{"formula": "cubic HfRuFeGa intermetallic", "sg": "F-43m", "xc": "r2SCAN", "cell volume [Å³]": 231.6, "number of formula units Z": 4, "volume per atom [Å³]": 14.48}
{"formula": "rhombohedral Ta3Mo3Sb2 (tantalum molybdenum antimonide)", "sg": "R32", "xc": "rVV10", "cell volume (hexagonal axes, Z = 3) [Å³]": 432.5}